Simulation summary

Calculations on the (0001) MoTeSe surface [No. 164] with r2SCAN+rVV10 yield a specific surface energy of 0.19 J m⁻².

With r²SCAN, we obtain for the (001) MgHfZrPd surface [No. 99] (outermost layer Mg, subsurface Pd) an E_vac − E_F of 3.15 eV.

With r²SCAN, we obtain for Y2GaSn2 [Immm] an E_form of -0.68 eV per atom.

Calculations on VO2F [Pnma] with r2SCAN+rVV10 and r2SCAN yield a conduction-band Fröhlich electron–phonon coupling constant of 4.17, an electron-polaron binding energy E_b of 333 meV, an α_h of 3.94, an E_b (hole polaron) of 316 meV and a mean longitudinal optical phonon energy of 75 meV.

With r²SCAN, we obtain for CaZn₂Ga₆ [No. 123] a V/N of 18.4 Å³/atom.

With r2SCAN+U, we obtain for Mg₂MnSnO₆ [No. 146] a shortest Mn–O bond length of 1.90 Å, a shortest Mg–O bond length of 2.01 Å and a shortest Sn–O bond length of 2.02 Å.

Calculations on KPbHF₆ [No. 1] with r²SCAN yield an EFG V_zz (H) of 1.51 ×10²¹ V/m², an EFG asymmetry parameter η at the H site of 0.11, a magnitude of the H quadrupole coupling constant of 0.104 MHz and a highest zero-field quadrupole resonance frequency of the H nuclei of 0.081 MHz.

Calculations on Yb2CuGe6 [C2/m] with r²SCAN yield a density of states at the Fermi energy of 0.55 per eV per atom.

Calculations on PbSi₈C [No. 8] with PBEsol (remark: doubtful: the cell's symmetry or starting geometry may have kept it from a lower structure) yield a V/N of 19.5 Å³/atom.

With r2SCAN+rVV10, we obtain for the (101) Ca₁₁Bi₁₀ surface [No. 139] (outermost layer Ca, subsurface 2 Bi) an E_vac − E_F of 4.10 eV.

With r²SCAN, we obtain for a-Co₀.₆₆B₀.₂₈C₀.₀₆ (remark: a learned potential made the glass) a mass density ρ_m of 7.91 g/cm^3.

With PET-OMat-S (machine-learned potential), we obtain for TiN [No. 187] (keeping the MoN lattice) a lowest optical-branch frequency at the BZ center (negative for an imaginary mode) of 419.7 cm-1.

Calculations on Zr₆NbAu [No. 139] with r²SCAN yield a computed electronic band gap of 0.00 eV.

With r²SCAN, we obtain for VCuSi [No. 62] a net magnetic moment μ of 0.00 μ_B/atom.

Calculations on Ti₂Mo [No. 139] with PBEsol+DMFT yield a highest long-lived on-site d-electron moment in the paramagnetic (PM) phase of 0.195 μ_B, a max. instantaneous d moment of 1.745 μ_B and a ratio of the quasiparticle effective mass to the band mass of 1.183.

Calculations on IrPt₂Al₂ [No. 164] with WC yield a mean density of states in a window of roughly ±0.2 eV centred on E_F of 0.243 states/eV per atom.

Calculations on SmAlO3 [Pnma] with r²SCAN yield a vibrational free energy F_vib at T = 50 K of 73 meV/atom, a vibrational free energy F_vib at T = 100 K of 72 meV/atom, a vibrational free energy F_vib at T = 200 K of 64 meV/atom, a vibrational free energy F_vib at T = 298 K of 50 meV/atom, a vibrational free energy F_vib at T = 600 K of -28 meV/atom and a vibrational free energy F_vib at T = 1000 K of -185 meV/atom.

Calculations on CuAgAl [No. 11] with r²SCAN yield a resistivity × MFP, worst axis of 11.0 ×10⁻¹⁶ Ω m².

With r2SCAN with spin–orbit coupling, we obtain for holes in In₇GeIrO₈ [No. 216] (remark: The undoped crystal's own electrons and holes change the coefficient by 10 μV/K or more up to 10¹⁸ per cm³ at 600 K and up to 10²⁰ at 900 K, and the second set's often at heavier doping and lower temperature too. Those values, of which some even have their sign reversed, hang on the gap, and on giving electrons and holes the same relaxation time. r2SCAN usually makes a gap too narrow. HSE06 gives these bands a gap of 1.29 eV; The holes are so heavy that they may hop rather than move in bands, which the calculation assumes) a thermopower at 900 K for a doping level of 1e+18 cm⁻³ of -338 μV K⁻¹, a thermopower at 900 K for a doping level of 1e+19 cm⁻³ of -39 μV K⁻¹, a thermopower at 900 K for a doping level of 1e+20 cm⁻³ of 406 μV K⁻¹ and a thermopower at 900 K for a doping level of 1e+21 cm⁻³ of 220 μV K⁻¹.

Calculations on InHfTe₂ [No. 160] with r2SCAN+rVV10 yield an In 5s contribution to N(E_F) in states per eV per In atom of 0.064, an In 5p contribution to N(E_F) in states per eV per In atom of 0.59, a Hf 5d contribution to N(E_F) in states per eV per Hf atom of 0.88, a Te 5s contribution to N(E_F) in states per eV per Te atom of 0.019 and a Te 5p contribution to N(E_F) in states per eV per Te atom of 0.082.

With PBEsol, we obtain for ordered LiIn₀.₅Al₀.₅Se₁.₅S₀.₅ [No. 1] a polycrystalline transverse sound velocity of 2.059 km s⁻¹ and an elastic Debye temperature θ_D of 239.8 K.

Calculations on BaAgSe2 [P4/mmm] with r2SCAN+rVV10 yield a CIE L* of 66, a colour parameter a* of 13, a color parameter b* of 44 and a CIE 1976 a,b chroma of 46.

Calculations on niobium-site titanium in NbPt₆In [No. 123] (substituted fraction x = 1/4) with r²SCAN yield a mean density of states in a window of roughly ±0.4 eV centred on E_F of 0.355 states/eV per atom.

With r²SCAN, we obtain for CoRh₆Pt [No. 12] an elastic constant C44 of 172 GPa, an elastic constant C55 of 119 GPa, an elastic constant C66 of 165 GPa, an elastic constant C15 of -38.1 GPa, an elastic constant C25 of -8.7 GPa and an elastic constant C35 of 35.0 GPa.

Calculations on InAl₃N₃Sb [No. 8] with r2SCAN+D4+SOC (remark: doubtful: it includes the strain energy of another functional's geometry) yield an E_form of -0.77 eV per atom.

Calculations on BaCo₂(AsO₄)₂ [No. 2] with r2SCAN+U yield a mean Co spin magnetic moment including the spin polarization it induces of 3 μ_B.

Calculations on CuMg30NiO32 [P4/mmm] with r2SCAN+U yield a m_h (∥ ab) of 17 m_e.

With r2SCAN+rVV10, we obtain for melt-quenched amorphous Zr₀.₄₁Si₀.₃₃Hf₀.₂₆O₂ (remark: a learned potential made the glass; this method failed its lab check; its conductivities tend to be low) a vibrational thermal conductivity at 600 K in the Allen–Feldman model of 0.893 W/m·K.

With r²SCAN, we obtain for VCr₂AlB₄ [No. 47] a logarithmic volume derivative of the magnetic moment of 5.79 and a K of 206 GPa.

With HSE06, we obtain for L21 TaCo₂Ga (under biaxial strain of -1.2% in the (001) plane) a computed electronic band gap of 0.00 eV.

With r2SCAN+rVV10, we obtain for melt-quenched amorphous Hf₀.₃₉Al₀.₃₂Zr₀.₂₉O₁.₈₄ (remark: a learned potential made the glass; this method failed its lab check; its conductivities tend to be low) an Allen–Feldman (AF) thermal conductivity at T = 300 K of 0.925 W/m·K and a thermal diffusivity coefficient at 300 K of 0.364 mm²/s.

Calculations on Tl₂Te [No. 164] with r²SCAN yield a crystallographic density D_x of 8.163 g/cm^3, a mean distance to the closest neighbouring atom of 3.248 Å, a lattice constant a of 4.831 Å, a cell length c of 5.398 Å and an average nearest-neighbor distance at the 6-coordinate Te site of 3.248 Å.